crystal  symmetry  theory  remark  result
Cu3ZnGa3  R-3m  r2SCAN  -  net moment per formula unit 0.00 μB
Rb₄RuO₄  C2/m, No. 12  vdW-DF-cx  other calculations of this phase find no net moment  magnetic moment 2.00 μB/formula unit
Y₂Sc₆O₃  I4/mmm, No. 139  r2SCAN  -  magnetic moment per formula unit 0.00 μB
CrFeAl₄  P4/mmm, No. 123  r2SCAN  -  total spin moment per formula unit 0.00 μB
Sc₃Ni₄Sb₃  P3m1, No. 156  PBE  -  total magnetic moment 0.00 μB/formula unit
RbTlIn3Br5  P1  r²SCAN+rVV10  -  total spin moment 0.00 μB/formula unit
LiCuIn2S4  I-4  r²SCAN+rVV10  -  magnetic moment 0.00 μB per formula unit
Zr₅Si₃C  P6₃/mcm, No. 193  r2SCAN  -  total spin moment 0.00 μB/formula unit